DFT results

According to r2SCAN + SOC, hexagonal tungsten monohydride [P6_3/mmc] (remark: The undoped crystal's own electrons and holes change the coefficient by 10 μV/K or more up to 10²¹ per cm³ at 300 K, up to 10²¹ at 600 K and up to 10²¹ at 900 K, and the second set's often at heavier doping and lower temperature too. Those values hang on the overlap, and on giving electrons and holes the same relaxation time. r2SCAN can close a real gap) has a undoped Seebeck coefficient (300 K) of 0 μV/K, a undoped Seebeck coefficient (600 K) of 2 μV/K and a undoped Seebeck coefficient (900 K) of 3 μV/K. At the r2SCAN + SOC level, monoclinic AgCuO2 [C2/m] (remark: The undoped crystal's own electrons and holes change the coefficient by 10 μV/K or more up to 10²⁰ per cm³ at 300 K, up to 10²¹ at 600 K and up to 10²¹ at 900 K, and the second set's often at heavier doping and lower temperature too. Those values, of which some even have their sign reversed, hang on the overlap, and on giving electrons and holes the same relaxation time. r2SCAN can close a real gap. HSE06 gives these bands a gap of 0.83 eV) shows a undoped Seebeck coefficient (300 K) of -21 μV/K, a undoped Seebeck coefficient (600 K) of -20 μV/K and a undoped Seebeck coefficient (900 K) of -21 μV/K. According to r2SCAN + SOC, monoclinic CaAg2PdF6 [C2/m] (remark: The undoped crystal's own electrons and holes change the coefficient by 10 μV/K or more up to 10¹⁸ per cm³ at 900 K, and the second set's often at heavier doping and lower temperature too. Those values hang on the gap, and on giving electrons and holes the same relaxation time. r2SCAN usually makes a gap too narrow. HSE06 gives these bands a gap of 3.35 eV; The holes are so heavy that they may hop rather than move in bands, which the calculation assumes) has a undoped Seebeck coefficient (900 K) of 441 μV/K. At the r2SCAN + SOC level, monoclinic Cu2ZnSnTe2Se2 [C2] (remark: The undoped crystal's own electrons and holes change the coefficient by 10 μV/K or more up to 10¹⁹ per cm³ at 300 K, up to 10²⁰ at 600 K and up to 10²⁰ at 900 K, and the second set's often at heavier doping and lower temperature too. Those values, of which some even have their sign reversed, hang on the gap, and on giving electrons and holes the same relaxation time. r2SCAN usually makes a gap too narrow. HSE06 gives these bands a gap of 0.50 eV) shows a undoped Seebeck coefficient (300 K) of -96 μV/K, a undoped Seebeck coefficient (600 K) of -73 μV/K and a undoped Seebeck coefficient (900 K) of -50 μV/K. At the r2SCAN + SOC level, 3R-molybdenum disulfide [R3m] (remark: The undoped crystal's own electrons and holes change the coefficient by 10 μV/K or more up to 10¹⁸ per cm³ at 900 K, and the second set's often at heavier doping and lower temperature too. Those values hang on the gap, and on giving electrons and holes the same relaxation time. r2SCAN usually makes a gap too narrow. HSE06 gives these bands a gap of 1.41 eV) shows a undoped Seebeck coefficient (600 K) of -70 μV/K and a undoped Seebeck coefficient (900 K) of -33 μV/K. According to r2SCAN + SOC, orthorhombic BaYAgTeSe2 [Cmcm] has a undoped Seebeck coefficient (600 K) of 100 μV/K and a undoped Seebeck coefficient (900 K) of 17 μV/K. According to HSE06 + SOC, Li3LaBi2 [P-3m1] has a undoped Seebeck coefficient (300 K) of -20 μV/K, a undoped Seebeck coefficient (600 K) of -17 μV/K and a undoped Seebeck coefficient (900 K) of -10 μV/K. At the HSE06 + SOC level, hexagonal Ca4Cu3Zn2P5 [P6_3/mmc] shows a undoped Seebeck coefficient (300 K) of 493 μV/K, a undoped Seebeck coefficient (600 K) of 256 μV/K and a undoped Seebeck coefficient (900 K) of 170 μV/K.